Calculated properties

Task: estimate the r²SCAN+rVV10 result for PdTaF6 (space group C2/m).
Answer: energy above hull (E_hull) 96 meV per atom, cohesive energy Ec 5.05 eV atom⁻¹, mass per unit volume 5.74 g cm⁻³ and ΔHf (incl. SOC) -2.785 eV atom⁻¹

Task: estimate the HSE06 result for substitutional silicon on the gallium site (SiGa) in wurtzite GaP.
Answer: charge-state transition level (+/0) referenced to the VBM 2.14 eV and donor ionization energy (+/0) 0.02 eV
Experiment gives GaP (zincblende, F-43m) a defect level below the conduction band of 82.1 meV (for Si, donor).

Q: What does r2SCAN give for BaMgAg2Zn (space group Imm2)?
A: The Fermi-level density of states is 0.42 per eV per atom.

Q: What does r²SCAN+rVV10 give for non-crystalline GeAsS (atomic ratio Ge:As:S = 10:32:58) (remark: a learned potential made the glass; this method failed its lab check; its conductivities tend to be low)?
A: The vibrational thermal conductivity at 600 K in the Allen–Feldman model is 0.195 W/m-K.

Q: What does r²SCAN+rVV10 give for C7H10ClN3O3S (space group P-1)?
A: The energy above hull (E_hull) is 191 meV per atom, the cohesive energy Ec is 4.58 eV atom⁻¹ and the mass per unit volume is 1.62 g cm⁻³.

Q: What does r²SCAN+rVV10 give for NpS2Cl2 (space group C2/m)?
A: The EFG tensor eigenvalue Vzz for Cl is -4.14 ×10²¹ V/m², the Cl quadrupolar asymmetry parameter ηQ is 0.96, the magnitude of the Cl quadrupole coupling constant is 8.17 MHz and the highest nuclear quadrupole resonance frequency of chlorine is 4.67 MHz.

Task: estimate the r²SCAN+rVV10 result for Rb3Np2ZrSe6 (space group C2/m).
Answer: density of states at the Fermi energy including spin-orbit interaction 0.27 per eV per atom

Q: What does r²SCAN+U and HSE06 give for La2NiCoO6 (space group R-3)?
A: The strongest IR peak position is 584 cm^-1, the intensity of the strongest IR band is 1962 km/mol, the total infrared intensity is 8519 km/mol and the wavenumber of the highest-lying longitudinal polar phonon is 652 cm^-1.

Q: What does LDA give for MnS2 (space group R-3m) (remark: doubtful)?
A: The lowest zone-centre optic mode frequency (negative when imaginary) is 260.4 cm^-1.

Task: estimate the HSE06 result for substitutional nitrogen on the tellurium site (NTe) in BaY2Te4 (space group Pnma) (direct coordinates 0.09 0.25 0.58, Wyckoff symbol 4c).
Answer: acceptor ionization energy (0/-) 0.03 eV and charge-state transition level (0/-) under the CBM 1.38 eV

Task: estimate the SevenNet-l3i5 (machine-learned potential) result for InAl2Ga2N3As2 (space group Cm).
Answer: shear modulus (VRH average) 38.03 GPa, E_Hill 99.73 GPa, Poisson's ratio (Voigt–Reuss–Hill average) 0.311, theoretical Vickers hardness (Hv, empirical model) 5.742 GPa, aggregate compressional wave velocity VP 5.217 km/s and polycrystalline transverse sound velocity 2.731 km/s

Q: What does r2SCAN give for La2AlSn (space group Amm2)?
A: The La 5d electron count per atom (filled states) is 2.1, the centroid of the occupied La 5d PDOS (EF = 0) is -1.45 eV, the La 4f electron count per atom (filled states) is 0.1, the centroid of the occupied La 4f PDOS (EF = 0) is -1.20 eV, the Al 3p electron count per atom (filled states) is 2.1 and the centroid of the occupied Al 3p PDOS (EF = 0) is -1.58 eV.